Computed values

* Hf3NiAu2Al3 (#189): r2SCAN Ni quadrupolar coupling constant CQ (absolute value) 7.91 MHz, highest NQR transition frequency for Ni 3.95 MHz, zz component of the Al electric-field-gradient tensor in its principal axis system 0.89 ×10²¹ V/m², asymmetry parameter of the electric field gradient at Al 0.28, Al quadrupolar coupling constant CQ (absolute value) 3.16 MHz, highest NQR transition frequency for Al 0.934 MHz
* Ag2IrF6 (P-31m), Pb substituting for Ag, 1 in 6: r2SCAN substitutional energy -2.9 eV